[r2SCAN+U+rVV10] Cu3Cr2F17 [#12]: magnetic moment = 0.00 μB per formula unit
[HSE06+D3] defect chalcopyrite ZnGa2Se4 [I-4]: magnetic moment per formula unit = 0.00 μB
[r2SCAN+rVV10] Li2ReO3 [#167]: magnetic moment per formula unit = 0.00 μB
[PBEsol] LiMnPO4 [R-3] (remark: not the ground state): total spin moment per formula unit = 5.00 μB
[r2SCAN] Ta3Tc [#129]: net magnetic moment = 0.00 μB/formula unit
[LAK] Hf3Co3Ge2Si [P-6] (remark: doubtful; another spin order may be lower): total magnetic moment per formula unit = 3.33 μB
[r2SCAN+rVV10] Sc2CuSi [#109]: total magnetic moment = 0.00 μB per formula unit
[r2SCAN+rVV10] KTlReCl6 [#163]: magnetic moment = 0.00 μB/formula unit